Simulation summary

[DFT (r2SCAN)] Pd3In (space group Pm-3m), +0.75% biaxial strain in the (111) plane: softest optical mode frequency at q = 0 (negative if unstable) = 115.4 cm^-1
[HISS] Mn2N (space group P63/mmc): softest optical mode frequency at q = 0 (negative if unstable) = 141.3 cm^-1
[DFT (PBEsol)] HgZn4Te5 (space group I-4m2), at 4 GPa: softest optical mode frequency at q = 0 (negative if unstable) = 17.01 cm^-1
[r2SCAN+D3(BJ)] In3Ga3SSe5 (space group Cm), +1.5% biaxial strain in the (001) plane: softest optical mode frequency at q = 0 (negative if unstable) = 46.49 cm^-1
[DFT (r2SCAN)] BaLuF5 (space group P4/mmm): softest optical mode frequency at q = 0 (negative if unstable) = 83.88 cm^-1, ε∞ (isotropic average) = 2.581, n∞ (orientational average) = 1.607, birefringence Δn (ne − no) = -0.026
[rVV10] ScSbSe3 (space group P21/m), -2% uniaxial strain along [100]: softest optical mode frequency at q = 0 (negative if unstable) = 48.55 cm^-1
[HSEsol] B2 RuAl, +1.5% shear strain between [001] and [110]: softest optical mode frequency at q = 0 (negative if unstable) = 315.3 cm^-1
[SevenNet-l3i5 (machine-learned potential)] HfAuSi2 (space group P4/nmm): softest optical mode frequency at q = 0 (negative if unstable) = -47.39 cm^-1
[SevenNet-0 (machine-learned potential)] SrLaAgSe3 (space group Cmcm): softest optical mode frequency at q = 0 (negative if unstable) = 27.52 cm^-1
[DFT (r2SCAN)] SrTaP2O8 (space group C2/m), +1% biaxial strain in the (001) plane: softest optical mode frequency at q = 0 (negative if unstable) = 41.27 cm^-1
[DFT (r2SCAN)] Co4ZrTaSi4 (space group Cmmm), +1.6% biaxial strain in the (001) plane, other dimensions held: softest optical mode frequency at q = 0 (negative if unstable) = 96.86 cm^-1
[DFT (PBEsol)] YAgSe2 (space group P-3m1): softest optical mode frequency at q = 0 (negative if unstable) = 51.59 cm^-1